Computed values

formula  space group  case  method  remark  result
MgTa₂O₆ (magnesium tantalate)  R3  helium interstitial  r2SCAN  in a cell of 18 atoms  single-atom helium binding energy in the host -0.37 eV; ΔV_rel(He_i) 3.2 Å3
Ca₂Sc₈N₉  R3̄m  helium interstitial  r2SCAN  in a cell of 57 atoms  single-atom helium binding energy in the host -1.06 eV; ΔV_rel(He_i) 5.3 Å3
Sc₆Ni₁₃Pt₃Si₇  R3m  helium interstitial  r2SCAN  -  single-atom helium binding energy in the host -1.33 eV; ΔV_rel(He_i) 4.1 Å3; change in total magnetic moment of the cell on adding one He atom 0.00 μ_B